DFT results

Calculations on tetragonal V3CuZn in P4/nmm, No. 129 with r²SCAN yield a conventional cell volume (Z = 2) of 132.8 Å³ and a volume per atom of 13.28 Å³.

Calculations on monoclinic UPt2Si2 in C2/m, No. 12 with r²SCAN yield a conventional cell volume of 174.4 Å³, a number of atoms in the cell of 10 and a volume per atom of 17.44 Å³.

Calculations on trigonal Bi4GeTe7 in P-3m1, No. 164 with r²SCAN+rVV10 yield a conventional cell volume (Z = 1) of 402.1 Å³ and a volume per atom of 33.51 Å³.

Calculations on cubic MgHfAu2 in Fm-3m, No. 225 with r²SCAN yield a conventional cell volume of 294.1 Å³ and a number of atoms in the cell of 16.

With RPBE, we obtain for Pt (platinum) a conventional cell volume of 63.50 Å³, a number of atoms in the cell of 4 and a volume per atom of 15.88 Å³.

With r²SCANh, we obtain for orthorhombic CdAlPS in Pmn2_1, No. 31 a conventional cell volume (Z = 2) of 179.5 Å³.

With HISS, we obtain for monoclinic NaLi3NpO5 in Cm, No. 8 a conventional cell volume (20 atoms) of 210.8 Å³.

With GGA-PBEsol, we obtain for PbMnF6 in R-3 a conventional cell volume (hexagonal axes) of 366.8 Å³, a number of atoms in the cell of 24 and a volume per atom of 15.28 Å³.

Calculations on orthorhombic FeO(OH) (iron oxyhydroxide) in Pca2_1, No. 29 with r²SCAN+U yield a conventional cell volume (Z = 4) of 133.4 Å³.

Calculations on triclinic C9H7N5 in P-1, No. 2 with r²SCAN+D3(BJ)-ATM yield a conventional cell volume (Z = 2) of 423.0 Å³ and a volume per atom of 10.07 Å³.

With HSE, we obtain for orthorhombic NaHCl2 in Pnnm, No. 58 a conventional cell volume (Z = 2) of 171.9 Å³ and a volume per atom of 21.49 Å³.

With r²SCAN, we obtain for monoclinic IrAs2 (iridium diarsenide) in P2/c, No. 13 a conventional cell volume of 425.3 Å³, a number of atoms in the cell of 24 and a volume per atom of 17.72 Å³.

With r²SCAN, we obtain for cubic KTaO3 (potassium tantalate) in Pm-3m, No. 221 a conventional cell volume of 63.55 Å³ and a number of formula units Z of 1.

Calculations on C8H8N6O3 in P-1 with r²SCAN+rVV10 yield a conventional cell volume (50 atoms) of 459.5 Å³.

Calculations on tetragonal molybdenum monoboride with LDA yield a conventional cell volume (16 atoms) of 160.6 Å³ and a volume per atom of 10.04 Å³.

With r²SCAN, we obtain for tetragonal YIr2Zn4 in P4_2/mnm, No. 136 a conventional cell volume (14 atoms) of 230.3 Å³ and a volume per atom of 16.45 Å³.

With rev-vdW-DF2, we obtain for orthorhombic Pt2Se3 in Cmcm, No. 63 a conventional cell volume of 468.5 Å³ and a number of formula units Z of 4.

Calculations on Al8P4Sb3As in R3m with GGA-PBEsol yield a conventional cell volume (hexagonal axes, 48 atoms) of 1145 Å³ and a volume per atom of 23.86 Å³.

With r²SCAN+rVV10, we obtain for C15H8Cl4N2O in P-1 a conventional cell volume of 695.4 Å³ and a number of formula units Z of 2.

Calculations on K2Ag2Br5 in P4/mmm with r²SCAN+rVV10 yield a conventional cell volume of 278.3 Å³, a number of formula units Z of 1 and a volume per atom of 30.92 Å³.

With BLYP, we obtain for trigonal SrGe2 (strontium digermanide) in P-3m1, No. 164 a conventional cell volume (3 atoms) of 82.77 Å³.

Calculations on hexagonal RaO (radium oxide) in P6_3/mmc, No. 194 with r²SCAN yield a conventional cell volume of 90.88 Å³ and a number of formula units Z of 2.

With r²SCAN+rVV10, we obtain for cubic CdPo (cadmium polonide) in F-43m, No. 216 a conventional cell volume of 301.6 Å³ and a number of atoms in the cell of 8.

With r²SCAN, we obtain for tetragonal CdZnGe2As4 in I-4, No. 82 a conventional cell volume of 382.1 Å³ and a number of formula units Z of 2.

With r²SCAN, we obtain for RhPtZn in Cm a conventional cell volume (12 atoms) of 169.8 Å³ and a volume per atom of 14.15 Å³.

With r²SCAN, we obtain for tetragonal Ti4Bi3O2 in P4/mmm, No. 123 a conventional cell volume (9 atoms) of 198.3 Å³.

With r²SCAN, we obtain for tetragonal TaNi4Be2 in P4_2/mnm, No. 136 a conventional cell volume of 148.0 Å³ and a number of atoms in the cell of 14.

With GGA-PBEsol, we obtain for rhombohedral KFe2IO6 in R3, No. 146 a conventional cell volume (hexagonal axes) of 380.6 Å³, a number of formula units Z of 3 and a volume per atom of 12.69 Å³.

With GGA-PBE, we obtain for WAl12 in Im-3 a conventional cell volume of 437.8 Å³ and a number of formula units Z of 2.

Calculations on tetragonal ordered Ge0.3Si0.7 in I-4m2, No. 119 with GFN1-xTB (tight binding) yield a conventional cell volume of 451.4 Å³ and a number of atoms in the cell of 20.

Calculations on trigonal TiTaNb in P3m1, No. 156 with r²SCAN yield a conventional cell volume (Z = 1) of 53.22 Å³.

With r²SCAN, we obtain for tetragonal VPd5Al in P4/mmm, No. 123 a conventional cell volume (Z = 1) of 106.0 Å³ and a volume per atom of 15.15 Å³.